Calculated properties

1. Pt12VY3 (space group P4/mmm, no. 123): DFT-r2SCAN cell volume V 265.1 Å³, number of atoms in the cell 16, volume per atom 16.57 Å³
2. ZnNaRbO2 (space group C2/c, no. 15): PBEsol+D3(BJ) unit cell volume 303.7 Å³, number of formula units Z 4
3. Bi2Y3As (space group I4/mmm, no. 139): r2SCAN+rVV10 volume of the conventional unit cell 346.9 Å³, number of atoms in the cell 12, volume per atom 28.91 Å³
4. Co2Ti3Ta (space group Fmm2, no. 42): DFT-PBEsol unit cell volume 345.7 Å³, number of atoms in the cell 24, volume per atom 14.40 Å³
5. GaIn3P4 (space group Pmmm, no. 47): RPBE volume of the unit cell 179.4 Å³, number of atoms in the cell 8
6. TiHf4Se8Te2 (space group P3m1, no. 156): r2SCAN+rVV10 conventional cell volume 384.9 Å³, number of formula units Z 1, volume per atom 25.66 Å³
7. ZnLi (space group I41/amd, no. 141): DFT-PBEsol cell volume (Z = 4) 111.8 Å³
8. HgCdTe2 (space group Pmc21, no. 26): DFT-r2SCAN volume of the conventional unit cell 283.3 Å³, number of atoms in the cell 8